C16H16N4O (P-1) was studied in r²SCAN+rVV10, where its effective mass of holes in the b direction equals 3.2 m₀. Within r²SCAN+U, CrLi4O12SbW2 (P1) is found to have a m* of holes at 6° from the normal to (100) of 2.0 m₀ and an effective mass of holes at 6° to the b-axis of 5.8 m₀. CaYV2O6 (P21) was studied in r²SCAN+U, where its effective mass of holes in the b direction equals 3.0 m₀ and its a-axis hole mass mh,a equals 7.0 m₀. Within r²SCAN+U, CrF6In2Rb (Pnnm) is found to have an a-axis hole mass mh,a of 3.0 m₀, a hole eff. mass (c direction) of 6.4 m₀ and an effective mass of holes in the b direction of 7.7 m₀. Na4V2O7 (C2/m) was studied in r²SCAN, where its effective mass of holes in the b direction equals 2.9 m₀, its m*h (17° off [101]) equals 4.8 m₀ and its m*h (5° off [10−1]) equals 6.3 m₀. Within r²SCAN+rVV10, Cs3GaU3S8 (R-3m) is found to have a valence-band hole effective mass within the ab plane of 1.0 m₀ and a hole eff. mass (c direction) of 36 m₀. Sr4Cu2O7 (P21/c) was studied in r²SCAN, where its effective mass of holes in the b direction equals 1.0 m₀, its hole effective mass at 10° from the c axis equals 1.9 m₀ and its m* of holes at 10° from the normal to (100) equals 12 m₀. CaO6SbTa (P-31c) was studied in r²SCAN, where its valence-band hole effective mass within the ab plane equals 8.1 m₀ and its hole eff. mass (c direction) equals 5.4 m₀. Within r²SCAN, B10Na2O17Tl2 (C2/c) is found to have a hole effective mass at 2° from the c axis of 2.8 m₀, an effective mass of holes in the b direction of 7.3 m₀ and a m* of holes at 2° from the normal to (100) of 13 m₀. Within r²SCAN+rVV10, Bi2K3NpTe6 (C2/m) is found to have a m*h (3° off [101]) of 4.8 m₀ and an effective mass of holes in the b direction of 45 m₀. Within r²SCAN, La2O6Se (C2/c) is found to have an effective mass of holes in the b direction of 2.0 m₀, a hole eff. mass (c direction) of 3.1 m₀ and a hole effective mass perpendicular to the bc plane of 41 m₀. Within r²SCAN+U, Cl5Rb2U (Pnma) is found to have an effective mass of holes in the b direction of 27 m₀.